First-principles data

When Na2SrV4O12 in P4/nbm (-3% uniaxial strain along [110]) is calculated with MACE-MPA-0 (machine-learned potential), the energy relative to the unstrained structure is 2.503 meV/atom and the longitudinal stress in uniaxial tension (+) or compression (−) is -1.713 GPa.